compound	symmetry	theory	result
Ti3CrB4 (titanium chromium boride)	Pmmm	r²SCAN	average net Bader charge per Ti atom 1.43 e; average net Bader charge per Cr atom -0.42 e; average net Bader charge per B atom -0.97 e
Pd-Pt-Cu compound Pd2Pt2Cu3	C2/m	r²SCAN	average net Bader charge per Pd atom -0.02 e; average net Bader charge per Pt atom -0.43 e; average net Bader charge per Cu atom 0.31 e
Mn2V3Te8 (manganese vanadium telluride)	C2/m	r²SCAN+rVV10	average net Bader charge per Mn atom 0.92 e; average net Bader charge per V atom 1.14 e; average net Bader charge per Te atom -0.66 e
Y-Sc-Ru compound YSc2Ru2	P4/mbm	r²SCAN	average net Bader charge per Y atom 1.26 e; average net Bader charge per Sc atom 1.45 e; average net Bader charge per Ru atom -2.08 e